DFT results

DFT-PBEsol run on TaMoFe4 [P-3m1], +1.2% biaxial strain in the (0001) plane (remark: doubtful) finished: lattice strain perpendicular to the (0001) planes = -0.796 %
r2SCAN+rVV10 shifted to the HSE06 gap run on monoclinic NaNbCl6 [P2_1/c, #14] finished: static refractive index n(0) = 2.02, ε_∞ = 4.08, real part of the complex refractive index at 589 nm = 2.14, long-wavelength Δn = 0.043, birefringence Δn at 589 nm = 0.060, V-number = 11